First-principles data

| Compound | Symmetry | Theory | Result |
|---|---|---|---|
| HgIn4P4Se | R3m | HISS | volume of the unit cell (hexagonal axes) 774.2 Å³; number of formula units Z 3 |
| TiFeCoGe | F-43m | PBEsol | volume of the conventional unit cell (Z = 4) 189.1 Å³; volume per atom 11.82 Å³ |
| Tl5CeS4 | C2/m | r2SCAN | unit cell volume (Z = 2) 611.8 Å³ |
| Fe6Co2Pt | Immm | PET-OMat-S (machine-learned potential) | unit cell volume 220.1 Å³; number of formula units Z 2 |